Simulation summary

crystal, space group, theory, remark, result
BaCuSi2O6, P4/mmm, r²SCAN, -, volume of the conventional unit cell (20 atoms) 284.2 Å³; volume per atom 14.21 Å³
rock-salt lanthanum monotelluride, -, optB88-vdW, -, unit cell volume (Z = 4) 276.6 Å³; volume per atom 34.57 Å³
Sr4RhAg2, C2/m, GGA-PBEsol, -, unit cell volume 448.9 Å³; number of atoms in the cell 14; volume per atom 32.07 Å³
Sc2NiSi, Amm2, r²SCAN, -, unit cell volume (Z = 2) 139.5 Å³
marcasite-type ruthenium dinitride, -, SCAN+rVV10, -, unit-cell volume (Z = 2) 53.46 Å³; volume per atom 8.910 Å³
Sr2MnO3, Immm, rigid-ion Morse (force field), doubtful: it relaxed to a cell whose proportions differ from the given one's by over 8%, cell volume 187.4 Å³; number of atoms in the cell 12
Sr2BiSb2, Immm, HSE, -, unit cell volume 335.0 Å³; number of atoms in the cell 10; volume per atom 33.50 Å³
TiMo3S4Se2Te2, Cm, r²SCAN+D3(BJ), -, cell volume 495.8 Å³; number of atoms in the cell 24
BaMgPdPtO6, P-31m, r²SCAN, -, cell volume V 295.8 Å³; number of formula units Z 2; volume per atom 14.79 Å³
Na2ThAs2, P-3m1, HSE, -, volume of the unit cell 131.6 Å³; number of formula units Z 1; volume per atom 26.32 Å³
Li2MgSe2, P-3m1, r²SCAN+rVV10, -, unit cell volume 92.50 Å³; number of atoms in the cell 5
Rh3Cu2Pd, P-62m, GGA-PBE, -, conventional cell volume (6 atoms) 82.84 Å³
Si6GeSn5, Cm, LDA, -, conventional cell volume 639.7 Å³; number of atoms in the cell 24; volume per atom 26.66 Å³
C4H2BN, R3m, r²SCAN+rVV10, -, unit-cell volume (hexagonal axes) 163.7 Å³; number of formula units Z 3
Co2RhSn3, Cmmm, r²SCAN, -, volume of the conventional unit cell (12 atoms) 211.1 Å³
ScNiAu2, I-4m2, r²SCAN, -, unit-cell volume (Z = 2) 127.9 Å³
monoclinic gadolinia, C2/m, GGA-PBEsol, -, cell volume (30 atoms) 424.6 Å³; volume per atom 14.15 Å³
USbSe, P4/nmm, GGA-PBEsol, -, unit-cell volume 141.3 Å³; number of formula units Z 2
RuNbO4, Cmmm, GGA-PBE, -, volume of the conventional unit cell (Z = 2) 137.5 Å³
Ag2BeSnS4, I-42m, r²SCAN, -, unit-cell volume 338.1 Å³; number of formula units Z 2
Na2Ba6Mn2Ta2O17, P-3m1, r²SCAN+U, -, cell volume 437.6 Å³; number of atoms in the cell 29
L11 CoPt, R-3m, MEAM (force field), -, volume of the conventional unit cell (hexagonal axes) 81.72 Å³; number of atoms in the cell 6
LiZnF3, Pnma, r²SCAN, -, unit-cell volume 203.6 Å³; number of formula units Z 4
ZrWO5, Pm, LDA, -, conventional cell volume 91.65 Å³; number of formula units Z 1